First-principles data

[DFT-r2SCAN] Ba2Au3Al5 (Ibam): density of states at the Fermi level with spin-orbit coupling = 0.49 per eV per atom
[r2SCAN+rVV10] C8H7Br2NO (P2_1/c): energy above the convex hull = 274 meV/atom, cohesive energy per atom = 4.80 eV per atom, mass density = 2.28 g/cm3
[DFT-HSE06] Ga3NiCo2 (P4/mmm): average DOS within approximately ±0.4 eV of the Fermi level = 0.221 states/eV per atom
[DFT-r2SCAN] PuP2ClO8 (C2/m): net magnetic moment μ = 0.2 Bohr magnetons per atom